First-principles data

Within r2SCAN shifted to the HSE06 gap, VCuS2 (R3m, #160) is found to have a theoretical absorption onset relative to the band gap of 0.07 eV, an absorption threshold for vertical transitions at α = 10 μm⁻¹ of 1.50 eV, an optical absorption coefficient for vertical transitions at a wavelength of 589 nm of 32 per μm and an ideal solar cell efficiency for a 0.5 μm thick absorber with direct absorption only of 31.1 %. Within r2SCAN+rVV10, TiCu2 (P4/nmm) is found to have an electronic density of states near the Fermi level (within about 0.2 eV) of 0.496 states/eV per atom. CrB-type CaSi (Cmcm) was studied in r2SCAN, where its λ at the reflectance dip equals 410 nm and its reflectance at the dip equals 37 %. Al4In4NAs7 (R3m, #160) was studied in r2SCAN+rVV10 (remark: doubtful: it includes the strain energy of another functional's geometry), where its heat of formation equals -0.41 eV per atom. Ga3InN3As (P3m1, #156) was studied in SevenNet-l3i5 (machine-learned potential), where its lowest Γ-point phonon frequency excluding acoustic modes (imaginary reported as negative) equals 49.58 cm⁻¹. Within r2SCAN, Fe5WTa6 (Cmmm, #65) is found to have an average QTAIM atomic volume of Ta of 14.7 Å^3, an average QTAIM atomic volume of W of 18.9 Å^3 and an average QTAIM atomic volume of Fe of 14.1 Å^3. Within MS1, YIn2Si2 (I4/mmm, #139) is found to have an atomic volume of 22.5 Å^3/atom. Ba2Sr2P2O (I4/mmm) was studied in HSE06 + spin-orbit coupling, where its intrinsic a-axis conductivity normalised by the relaxation time τ at 600 K equals 4.3e-05 ×10¹⁸ per Ω m s, its intrinsic a-axis conductivity normalised by the relaxation time τ at 900 K equals 0.0041 ×10¹⁸ per Ω m s, its relaxation-time-normalized electrical conductivity of the undoped crystal parallel to the c axis at 600 K equals 9.4e-06 ×10¹⁸ per Ω m s and its relaxation-time-normalized electrical conductivity of the undoped crystal parallel to the c axis at 900 K equals 0.00088 ×10¹⁸ per Ω m s. Within PET-OMat-S (machine-learned potential), Zr3SnO (Pm-3m) (remark: without LO-TO splitting) is found to have a top zone-centre optical mode of 440 cm⁻¹. CdSnSTe (Pmm2) was studied in HSE06, where its atomic volume equals 28.5 Å^3/atom. crystalline MoWC2 on amorphous HfO2 was studied in r2SCAN (remark: a learned potential made the glass), where its vacuum work function of the separated metal slab equals 4.151 eV and its unrelaxed W_sep equals 1.475 J/m^2. Within r2SCAN, InSc2C (R-3m, #166) is found to have an electronic DOS at the Fermi energy of 0.27 per eV per atom.